Within r2SCAN, ZnMoF$_{6}$ in R-3, #148 is found to have an onset of strong absorption (10 per μm) of 5.008 eV, a reflectance at 589 nm of 5.840 %, a refractive index at 589 nm of 1.637, an extinction coefficient at 589 nm of 0.000, a refractive index at 193 nm of 1.507 and an extinction coefficient at 193 nm of 0.416.

Within r2SCAN, Sc$_{3}$Zn$_{4}$Ga$_{4}$ in Immm, #71 is found to have a permittivity at 633 nm (ε1) of 1.2 and a permittivity at 633 nm (ε2) of 20.

Within r²SCAN+rVV10, Tl2HgSiTe4 in I-42m is found to have an energy above hull of 0.0 meV/atom, a cohesive energy of 2.79 eV/atom, a density of 7.58 g/cm³ and a formation energy with spin-orbit coupling of -0.223 eV/atom. When it is measured, the density is 7.687 g/cm³ (tetragonal, X-ray density).

The (210) surface of SrZn11 in I41/amd (ending in Zn over Zn and 3 Zn and, on the other side, ending in Zn over 3 Zn) was studied in r2SCAN, where its mean surface energy equals 1.04 J/m² and its mean tensile surface stress averaged over directions equals 0.9 N/m.

Within r2SCAN, Lu3Ru2Cu in P4/mmm is found to have a states at the Fermi level per eV per atom of its element (Lu 5d) of 0.49, a states at the Fermi level per eV per atom of its element (Lu 4f) of 0.005, a states at the Fermi level per eV per atom of its element (Ru 4d) of 0.43 and a states at the Fermi level per eV per atom of its element (Cu 3d) of 0.11.

Within r2SCAN, Li$_{2}$AgPS$_{4}$ in Pmn2$_{1}$, #31 is found to have a magnetic moment of 0.0 μB/atom.

Pd$_{2}$In$_{3}$ in P-3m1, #164 was studied in r²SCAN+rVV10, where its lattice constant a equals 4.537 Å and its lattice constant c equals 5.516 Å. In experiments on it, a = 4.53, c = 5.5 Å (D5_13 type).

Within r2SCAN, Li$_{3}$BiSe$_{3}$S in Cm, #8 is found to have a volume of 25 Å³/atom.

Within r²SCAN+U and HSE06, Ni$_{2}$MnSnO$_{6}$ in R3, #146 is found to have a largest shear thickness coupling k2 of 1.4 %, a largest clamped film e31f of 0.56 C/m² and a largest harvesting figure of 2.9 GPa.

Na$_{2}$BiScS$_{4}$ in P2/m, #10 was studied in r²SCAN shifted to the HSE06 gap + SOC, where its refractive index at 589 nm (nearly perpendicular to the ab plane) equals 2.60, its refractive index at 589 nm (along b) equals 2.97 and its refractive index at 589 nm (at 4° from a) equals 3.08.

BiSc$_{4}$Te$_{3}$ in I4/mmm, #139 was studied in r²SCAN+rVV10, where its elastic constant (C11) equals 167 GPa, its elastic constant (C12) equals 20.3 GPa, its elastic constant (C13) equals 19.5 GPa, its elastic constant (C33) equals 169 GPa, its elastic constant (C44) equals 21.3 GPa and its elastic constant (C66) equals 20.6 GPa.

AgTeF$_{5}$ in Pnma, #62 was studied in r²SCAN+rVV10, where its energy above hull equals 0.0 meV/atom, its cohesive energy equals 3.44 eV/atom, its density equals 5.52 g/cm³ and its formation energy with spin-orbit coupling equals -1.980 eV/atom.

Within r2SCAN, YTh$_{4}$S$_{5}$ in I4/m, #87 is found to have a states at Fermi level with spin-orbit coupling of 0.55 per eV per atom.

Pd(111) on a TiO$_{2}$(101) (anatase type) substrate was studied in r²SCAN+rVV10 with HSE06 band edges, where its electron barrier equals 0.45 eV. Experimentally, Pd on TiO2 has a Schottky barrier for electrons of 0.67 eV (initial value in air, before hydrogen exposure).

Within r2SCAN, Mg4CuAg3 in P4/mmm is found to have a mean Bader basin volume (Mg) of 6.2 Å³, a mean Bader basin volume (Cu) of 26.1 Å³ and a mean Bader basin volume (Ag) of 29.2 Å³.

Within r²SCAN + SOC, magnesium tetraboride (MgB$_{4}$) in Pnma, #62 (remark: The undoped crystal's own electrons and holes change the coefficient by 10 μV/K or more up to 10¹⁸ per cm³ at 600 K and up to 10¹⁹ at 900 K, and the second set's often at heavier doping and lower temperature too. Those values hang on the gap, and on giving electrons and holes the same relaxation time. r2SCAN usually makes a gap too narrow. HSE06 gives these bands a gap of 0.67 eV) is found to have a undoped Seebeck coefficient (c, 300 K) of -120 μV/K, a undoped Seebeck coefficient (c, 600 K) of -76 μV/K and a undoped Seebeck coefficient (c, 900 K) of -54 μV/K.

Ca$_{2}$Cu$_{2}$ZrS$_{5}$ in C2/m, #12 was studied in r2SCAN, where its mean phonon frequency equals 189 cm-1, its Debye temperature of the mean phonon frequency equals 363 K, its widest phonon gap equals 0 cm-1, its zero point energy equals 35.2 meV/atom and its isochoric specific heat at 298 K equals 0.502 J/(g K).

K$_{3}$CeCr$_{2}$O$_{8}$ in Cm, #8 was studied in r²SCAN+U, where its electron effective mass equals 4.60 m_e.

Within r2SCAN, magnesium hexafluorosilicate (MgSiF$_{6}$) in R-3, #148 is found to have a density of 3.08 g/cm³, an energy above competing phases of -60 meV/atom and a cohesive energy of 5.07 eV/atom.

Within r2SCAN, Heusler GdAg$_{2}$In is found to have a plasma frequency of 4.46 eV, a rms Fermi velocity of 6.85 ×10⁵ m/s and a resistivity times mean free path of 18.1 ×10⁻¹⁶ Ω m².

Within r2SCAN, ScRhIrSn in I-4m2, #119 is found to have a states at Fermi level with spin-orbit coupling of 0.24 per eV per atom.

Within r2SCAN, Mg$_{2}$RhZn$_{6}$ in P-3m1, #164 is found to have a mean Bader charge (Mg) of 1.58 e, a mean Bader charge (Rh) of -1.78 e and a mean Bader charge (Zn) of -0.23 e.

Within r2SCAN, BaCa2Ge3O9 in P-1 is found to have an electron density of states mass of 0.45 m_e, an effective density of conduction states at 300 K of 7.5e+18 per cm³, a distance to the next conduction band of 1.33 eV, a hole mass of 9.9 m_e, a hole density of states mass of 11 m_e and an effective density of valence states at 300 K of 9.4e+20 per cm³.

S$_{\mathrm{i}}$ migration in germanium (Ge) in Fd-3m, #227 (diamond-cubic, q=0) was studied in r2SCAN, where its migration barrier (in all three dimensions) equals 1.43 eV.